First-principles data

crystal & space group & functional & Y 4d partial density of states at the Fermi level per eV per Y atom & Pd 4d partial density of states at the Fermi level per eV per Pd atom & Sn 5s partial density of states at the Fermi level per eV per Sn atom & Sn 5p partial density of states at the Fermi level per eV per Sn atom \\
\hline
Pd$_{7}$Sn$_{2}$Y & I4/mmm & DFT (r2SCAN) & 0.34 & 0.16 & 0.094 & 0.47 \\